- In$_{2}$ZrF$_{6}$ in P$\bar{3}$m1, no. 164: r2SCAN+rVV10 E$_{exfol}$ 17.8 meV Å⁻², E$_{exf}$ per atom 56 meV/atom, ionisation energy I of the free-standing layer 6.24 eV, electron affinity E$_{EA}$ of the free-standing monolayer 1.98 eV, monolayer thickness t (top to bottom atomic plane) 5.45 Å
- CoVSe3 in Ama2: r2SCAN+rVV10 E$_{exfol}$ 13.0 meV Å⁻², E$_{exf}$ per atom 27 meV/atom, exfoliation energy from a more stable stacking 23.8 meV Å⁻², ionisation energy I of the free-standing layer 5.50 eV
- Cu(AsF6)2 in P-1: r2SCAN+rVV10 E$_{exfol}$ 15.5 meV Å⁻², E$_{exf}$ per atom 23 meV/atom, ionisation energy I of the free-standing layer 9.51 eV, electron affinity E$_{EA}$ of the free-standing monolayer 8.14 eV
- Ta$_{7}$S$_{12}$ in P$\bar{3}$1m, no. 162: r2SCAN+rVV10 E$_{exfol}$ 27.07 meV Å⁻²
- CoMnTe2 in P-4m2: r2SCAN+rVV10 E$_{exfol}$ 21.6 meV Å⁻², E$_{exf}$ per atom 87 meV/atom, monolayer DOS at E$_{F}$ 0.37 per eV per atom, work function difference ΔΦ between the two faces of the monolayer 0.11 eV, monolayer thickness t (top to bottom atomic plane) 3.42 Å
- Mn2TeS6 in C2/m: r2SCAN+rVV10 E$_{exfol}$ 17.8 meV Å⁻², E$_{exf}$ per atom 64 meV/atom, exfoliation energy from a more stable stacking 18.8 meV Å⁻²
- NiTeO4 in P2/m: r2SCAN+U+rVV10 E$_{exfol}$ 22.0 meV Å⁻², E$_{exf}$ per atom 59 meV/atom, ionisation energy I of the free-standing layer 7.74 eV, electron affinity E$_{EA}$ of the free-standing monolayer 5.68 eV
- Ba2IrCu in R3m: r2SCAN+rVV10 E$_{exfol}$ 36.7 meV Å⁻², E$_{exf}$ per atom 151 meV/atom, monolayer DOS at E$_{F}$ 0.50 per eV per atom, monolayer WF 2.81 eV, monolayer total magnetic moment 0.71 μB per formula unit
- GdBiO$_{2}$I$_{2}$ in P4mm, no. 99: r2SCAN+rVV10 E$_{exfol}$ 17.3 meV Å⁻², E$_{exf}$ per atom 46 meV/atom, work function difference ΔΦ between the two faces of the monolayer 0.45 eV
- ScSiI in P$\bar{3}$m1, no. 164: r2SCAN+rVV10 E$_{exfol}$ 16.04 meV Å⁻²
- Co$_{8}$AlTi$_{3}$TcSi$_{16}$O$_{51}$ in P1, no. 1: r2SCAN+U+rVV10 E$_{exfol}$ 5.3 meV Å⁻²
- La$_{7}$O$_{8}$Te$_{2}$ in I4mm, no. 107: r2SCAN+D4 E$_{exfol}$ 38.4 meV Å⁻², exfoliation energy excluding the vdW contribution 32.8 meV Å⁻²
- Co2MnO6 in Cmce: r2SCAN+U+rVV10 E$_{exfol}$ 20.6 meV Å⁻², E$_{exf}$ per atom 47 meV/atom, exfoliation energy from a more stable stacking 22.2 meV Å⁻², ionisation energy I of the free-standing layer 8.66 eV
- orthorhombic PdS$_{2}$: r2SCAN+rVV10 E$_{exfol}$ 26.4 meV Å⁻², exfoliation energy excluding the vdW contribution 9.21 meV Å⁻²
- Mn(SCN)2 in C2/m: r2SCAN+rVV10 E$_{exfol}$ 13.8 meV Å⁻², exfoliation energy excluding the vdW contribution 3.4 meV Å⁻²
- NbOCl$_{2}$ in C2/m, no. 12: r2SCAN+rVV10 E$_{exfol}$ 14.3 meV Å⁻², E$_{exf}$ per atom 46 meV/atom, ionisation energy I of the free-standing layer 6.36 eV, electron affinity E$_{EA}$ of the free-standing monolayer 5.38 eV
- Ba4PN in P2/m: r2SCAN+rVV10 E$_{exfol}$ 41.7 meV Å⁻², E$_{exf}$ per atom 224 meV/atom, monolayer DOS at E$_{F}$ 1.19 per eV per atom, monolayer WF 3.07 eV, monolayer thickness t (top to bottom atomic plane) 3.26 Å
- B$_{3}$C$_{2}$N$_{5}$ in P3m1, no. 156: r2SCAN+rVV10 E$_{exfol}$ 71.8 meV Å⁻², exfoliation energy excluding the vdW contribution 40.4 meV Å⁻²
- PtCrTe$_{4}$ in P2/m, no. 10: r2SCAN+rVV10 E$_{exfol}$ 28.6 meV Å⁻², E$_{exf}$ per atom 131 meV/atom, interlayer binding energy without relaxation of the isolated layer 37.8 meV Å⁻², monolayer DOS at E$_{F}$ 0.24 per eV per atom, monolayer WF 5.22 eV
- W$_{3}$TeS$_{5}$ in Pm, no. 6: r2SCAN+rVV10 E$_{exfol}$ 20.9 meV Å⁻²
- α-Sb$_{2}$Te$_{3}$: r2SCAN+D4 E$_{exfol}$ 16.5 meV Å⁻²
- GaSeF in Pnnm, no. 58: r2SCAN+rVV10 E$_{exfol}$ 23.7 meV Å⁻², E$_{exf}$ per atom 77 meV/atom, ionisation energy I of the free-standing layer 7.82 eV, electron affinity E$_{EA}$ of the free-standing monolayer 4.20 eV, monolayer thickness t (top to bottom atomic plane) 4.10 Å
- GaAlF$_{4}$ in C2/m, no. 12: r2SCAN+rVV10 E$_{exfol}$ 16.3 meV Å⁻², E$_{exf}$ per atom 34 meV/atom, interlayer binding energy without relaxation of the isolated layer 22.8 meV Å⁻², ionisation energy I of the free-standing layer 6.55 eV
- ScTa$_{2}$S$_{6}$ in C2/m, no. 12: r2SCAN+rVV10 E$_{exfol}$ 20.6 meV Å⁻², E$_{exf}$ per atom 72 meV/atom, exfoliation energy from a more stable stacking 20.8 meV Å⁻², monolayer DOS at E$_{F}$ 0.34 per eV per atom, monolayer WF 5.39 eV
- Ta$_{16}$S$_{33}$ in R3m, no. 160: r2SCAN+rVV10 E$_{exfol}$ 15.2 meV Å⁻²
- SrPb3I8 in R-3m: r2SCAN+rVV10 E$_{exfol}$ 10.6 meV Å⁻², E$_{exf}$ per atom 65 meV/atom, ionisation energy I of the free-standing layer 6.72 eV
- Zr2NbTe6 in C2/m: r2SCAN+rVV10 E$_{exfol}$ 20.1 meV Å⁻², E$_{exf}$ per atom 87 meV/atom, exfoliation energy from a more stable stacking 23.5 meV Å⁻², monolayer DOS at E$_{F}$ 0.40 per eV per atom, monolayer WF 4.92 eV
- Al$_{2}$Si$_{4}$O$_{10}$(O$_{2}$) in P$\bar{1}$, no. 2: r2SCAN+rVV10 E$_{exfol}$ 15.7 meV Å⁻², exfoliation energy excluding the vdW contribution 3.79 meV Å⁻²
- PtSnSe4 in P2/m: r2SCAN+rVV10 E$_{exfol}$ 20.3 meV Å⁻², E$_{exf}$ per atom 84 meV/atom, exfoliation energy from a more stable stacking 21.7 meV Å⁻²